We ran r2SCAN + SOC on Sn2TeSe6 (C2/m, no. 12) (remark: The undoped crystal's own electrons and holes change the coefficient by 10 μV/K or more up to 10¹⁹ per cm³ at 600 K and up to 10²⁰ at 900 K, and the second set's often at heavier doping and lower temperature too. Those values, of which some even have their sign reversed, hang on the gap, and on giving electrons and holes the same relaxation time. r2SCAN usually makes a gap too narrow. HSE06 gives these bands a gap of 0.58 eV) and found that its undoped conductivity over relaxation time (third, 300 K) is 0.0033 ×10¹⁸ per Ω m s, its undoped conductivity over relaxation time (third, 600 K) is 0.22 ×10¹⁸ per Ω m s and its undoped conductivity over relaxation time (third, 900 K) is 1.1 ×10¹⁸ per Ω m s. We ran HSE06 + SOC on tetragonal CsPbBr3 and found that its undoped conductivity over relaxation time (900 K) is 0.00054 ×10¹⁸ per Ω m s.